| formula | symmetry | theory | remark | result |
|---|---|---|---|---|
| Ag3Ni3Al | R3m, #160 | EAM (force field) | - | Voigt–Reuss–Hill shear modulus 37.01 GPa; isotropic Young's modulus in the Voigt–Reuss–Hill (VRH) scheme 100.3 GPa; C11 178.9 GPa; C12 90.21 GPa; C13 79.85 GPa; C33 181.6 GPa |
| Cs2CaZn2S4 | C2/m, #12 | r2SCAN meta-GGA | - | Voigt–Reuss–Hill shear modulus 19.70 GPa; isotropic Young's modulus in the Voigt–Reuss–Hill (VRH) scheme 49.11 GPa; Poisson's ratio (Voigt–Reuss–Hill average) 0.246; aggregate compressional wave velocity VP 3.873 km s⁻¹; shear sound speed (polycrystalline) 2.247 km s⁻¹ |
| PdB | I4_1/amd, #141 | r2SCAN meta-GGA | doubtful: the cell is unstable against strain in DFT | Voigt–Reuss–Hill shear modulus 15.64 GPa; isotropic Young's modulus in the Voigt–Reuss–Hill (VRH) scheme 45.68 GPa; C11 201.7 GPa; C12 160.4 GPa; C13 194.8 GPa; C33 337.6 GPa |
| LaBiO2S | P3m1 | PET-OMAD-S (machine-learned potential) | - | Voigt–Reuss–Hill shear modulus 43.20 GPa; isotropic Young's modulus in the Voigt–Reuss–Hill (VRH) scheme 111.8 GPa; C11 143.6 GPa; C12 68.63 GPa; C13 53.40 GPa; C33 175.4 GPa |